DFT results

| Formula | Method | Remark | Result |
|---|---|---|---|
| GaN/Ga0.5Al0.5N heterojunction grown on GaN(10−10) | HSE06 with spin–orbit coupling | - | electron barrier from the first layer into the second 0.488 eV; computed first layer's gap 3.222 eV; computed second layer's gap 3.979 eV |
| Si/Si0.15625Ge0.75Sn0.09375 heterojunction grown on Si0.75Ge0.25(001) | HSE06 with spin–orbit coupling | - | electron barrier from the first layer into the second 0.389 eV; hole barrier from the first layer into the second -0.994 eV; computed first layer's gap 0.961 eV; computed second layer's gap 0.357 eV |
| CdSe0.5Te0.5/Cd0.625Mg0.375Se0.3125Te0.6875 on Zn0.4375Cd0.5625Te(001) | HSE06 with spin–orbit coupling | - | electron barrier from the first layer into the second 0.445 eV; hole barrier from the first layer into the second 0.068 eV; computed first layer's gap 1.188 eV; computed second layer's gap 1.702 eV |
| ZnTe0.25S0.75/Hg0.5625Zn0.4375S0.9375Te0.0625 heterojunction grown on GaAs(001) | HSE06 with spin–orbit coupling | - | electron barrier from the first layer into the second -1.267 eV; hole barrier from the first layer into the second 0.265 eV; computed first layer's gap 2.212 eV; computed second layer's gap 1.211 eV |
| Zn0.5Cd0.5Se/Hg0.25Mg0.75S0.3125Se0.6875 on InP(001) | HSE06 with spin–orbit coupling | - | electron barrier from the first layer into the second 0.126 eV; hole barrier from the first layer into the second 0.488 eV; computed first layer's gap 1.75 eV; computed second layer's gap 2.36 eV |
| GaN/Ga0.75In0.25N heterojunction grown on GaN(0001) | HSE06 with spin–orbit coupling | - | electron barrier from the first layer into the second -0.660 eV; computed first layer's gap 3.223 eV; computed second layer's gap 2.295 eV |
| KNbO3/La0.5Bi0.5ScO3 on PrScO3(001) | a dielectric-dependent hybrid with spin–orbit coupling | this method failed a lab check: barrier for electrons | electron barrier from the first layer into the second 1.656 eV |
| AlP0.1875As0.8125/Al0.9375Ga0.0625As0.5625P0.4375 heterojunction grown on GaAs(110) | HSE06 with spin–orbit coupling | - | electron barrier from the first layer into the second -0.041 eV; hole barrier from the first layer into the second 0.045 eV; computed first layer's gap 1.986 eV; computed second layer's gap 1.991 eV |
| ZnO/Mg0.1875Cd0.25Zn0.5625O heterojunction grown on ZnO(0001) | HSE06 with spin–orbit coupling | - | electron barrier from the first layer into the second -0.326 eV; computed first layer's gap 2.47 eV; computed second layer's gap 2.24 eV |
| GaAs/Zn0.25Mg0.75S on GaAs(110) | HSE06 with spin–orbit coupling | this method failed a lab check: barrier for electrons | electron barrier from the first layer into the second 0.299 eV |
| In0.75Ga0.25As0.4375P0.5625/In0.75Al0.25As0.1875P0.8125 heterojunction grown on In0.75Al0.25As0.1875P0.8125(001) | HSE06 with spin–orbit coupling | - | electron barrier from the first layer into the second 0.382 eV; hole barrier from the first layer into the second 0.292 eV; computed first layer's gap 1.05 eV; computed second layer's gap 1.72 eV |
| Ga0.8125Al0.1875N/Ga0.25Al0.75N heterojunction grown on Ga0.25Al0.75N(10−10) | HSE06 with spin–orbit coupling | - | electron barrier from the first layer into the second 0.633 eV; computed first layer's gap 3.79 eV; computed second layer's gap 4.93 eV |
| In0.125Al0.875As0.375P0.625/In0.375Al0.625As0.25P0.75 heterojunction grown on GaAs(110) | HSE06 with spin–orbit coupling | - | electron barrier from the first layer into the second 0.092 eV; hole barrier from the first layer into the second -0.052 eV; computed first layer's gap 2.012 eV; computed second layer's gap 2.052 eV |
| β-AlGaO3/β-In0.5Al1.5O3 heterojunction grown on β-In0.5Al1.5O3(010) | a dielectric-dependent hybrid with spin–orbit coupling | - | electron barrier from the first layer into the second -0.284 eV; computed first layer's gap 6.144 eV; computed second layer's gap 6.116 eV |
| Zn0.75Mg0.25Se0.25Te0.75/Cd0.9375Mg0.0625Se0.8125Te0.1875 on GaSb(110) | HSE06 with spin–orbit coupling | - | electron barrier from the first layer into the second -0.913 eV; hole barrier from the first layer into the second 0.298 eV; computed first layer's gap 1.95 eV; computed second layer's gap 1.34 eV |
| AlAs0.875Sb0.125/In0.5Al0.5As on InP(001) | HSE06 with spin–orbit coupling | - | electron barrier from the first layer into the second -0.151 eV; hole barrier from the first layer into the second 0.044 eV; computed first layer's gap 1.537 eV; computed second layer's gap 1.429 eV |
| Si0.65625Ge0.34375/Si0.96875Ge0.03125 on Si(001) | HSE06 with spin–orbit coupling | - | electron barrier from the first layer into the second -0.103 eV; hole barrier from the first layer into the second 0.325 eV; computed first layer's gap 0.875 eV; computed second layer's gap 1.097 eV |
| In0.0625Ga0.9375As0.375Sb0.625/Al0.9375In0.0625As heterojunction grown on InP(001) | HSE06 with spin–orbit coupling | - | electron barrier from the first layer into the second 0.113 eV; hole barrier from the first layer into the second 0.937 eV; computed first layer's gap 0.609 eV; computed second layer's gap 1.660 eV |
| Ga0.8125In0.1875Sb/In0.25Al0.75As0.1875Sb0.8125 heterojunction grown on InAs(001) | HSE06 with spin–orbit coupling | - | electron barrier from the first layer into the second 0.496 eV; hole barrier from the first layer into the second 0.445 eV; computed first layer's gap 0.439 eV; computed second layer's gap 1.38 eV |
| PbZrO3/LaScO3 heterojunction grown on Sr0.5Pb0.5ZrO3(001) | a dielectric-dependent hybrid with spin–orbit coupling | this method failed a lab check: barrier for electrons | electron barrier from the first layer into the second 1.671 eV |
| GaSb0.5625As0.4375/Al0.6875In0.3125As heterojunction grown on In0.3125Ga0.6875As(001) | HSE06 with spin–orbit coupling | - | electron barrier from the first layer into the second 0.215 eV; hole barrier from the first layer into the second 0.922 eV; computed first layer's gap 0.752 eV; computed second layer's gap 1.89 eV |
| SrSnO3/BaSn0.25Hf0.75O3 heterojunction grown on SrSnO3(001) | a dielectric-dependent hybrid with spin–orbit coupling | this method failed a lab check: barrier for electrons | electron barrier from the first layer into the second 2.188 eV |
| BiScO3/AgTaO3 heterojunction grown on BiScO3(001) | a dielectric-dependent hybrid with spin–orbit coupling | this method failed a lab check: barrier for electrons | electron barrier from the first layer into the second -0.310 eV |
| Ba0.5Pb0.5Zr0.75Ti0.25O3/LaLu0.5Al0.5O3 heterojunction grown on CaZrO3(001) | a dielectric-dependent hybrid with spin–orbit coupling | this method failed a lab check: barrier for electrons | electron barrier from the first layer into the second 2.454 eV |
| GaSb0.4375As0.5625/Zn0.6875Cd0.3125Se0.5625Te0.4375 heterojunction grown on GaSb0.4375As0.5625(110) | HSE06 with spin–orbit coupling | this method failed a lab check: barrier for electrons | electron barrier from the first layer into the second 0.167 eV |
| In0.3125Al0.125Ga0.5625Sb/In0.3125Al0.25Ga0.4375Sb heterojunction grown on In0.3125Ga0.6875Sb(001) | HSE06 with spin–orbit coupling | - | electron barrier from the first layer into the second 0.123 eV; hole barrier from the first layer into the second 0.0509 eV; computed first layer's gap 0.490 eV; computed second layer's gap 0.664 eV |
| GaSb/In0.8125Ga0.1875As0.0625Sb0.9375 heterojunction grown on In0.3125Ga0.6875Sb(001) | HSE06 with spin–orbit coupling | - | electron barrier from the first layer into the second -0.165 eV; hole barrier from the first layer into the second -0.0268 eV; computed first layer's gap 0.296 eV; computed second layer's gap 0.105 eV |
| Sn0.125Ge0.875/Ge0.25Si0.75 heterojunction grown on Si0.5Ge0.5(001) | HSE06 with spin–orbit coupling | - | electron barrier from the first layer into the second -0.346 eV; hole barrier from the first layer into the second 0.921 eV; computed second layer's gap 0.869 eV |
| GaN/In0.0625Al0.3125Ga0.625N on GaN(0001) | HSE06 with spin–orbit coupling | - | electron barrier from the first layer into the second 0.172 eV; computed first layer's gap 3.223 eV; computed second layer's gap 3.471 eV |
| Si0.125Ge0.875/Si on Si0.5Ge0.5(001) | HSE06 with spin–orbit coupling | - | electron barrier from the first layer into the second -0.641 eV; hole barrier from the first layer into the second 0.657 eV; computed first layer's gap 0.777 eV; computed second layer's gap 0.793 eV |
| β-In0.5Al0.5GaO3/β-Ga1.75Al0.25O3 heterojunction grown on β-Ga2O3(010) | a dielectric-dependent hybrid with spin–orbit coupling | - | electron barrier from the first layer into the second 0.371 eV; computed first layer's gap 4.691 eV; computed second layer's gap 5.240 eV |
| In0.75Ga0.25P/AlAs0.5625Sb0.4375 on GaP0.375Sb0.625(001) | HSE06 with spin–orbit coupling | - | electron barrier from the first layer into the second 0.508 eV; hole barrier from the first layer into the second -0.355 eV; computed first layer's gap 1.401 eV; computed second layer's gap 1.554 eV |